First-principles data

Formula  Symmetry  Theory  Result
RhLa  P2_1/m  N12  unit-cell volume 92.55 Å³; number of atoms in the cell 4
Pt7Ge  Fm-3m  r²SCAN  unit-cell volume 488.6 Å³; number of formula units Z 4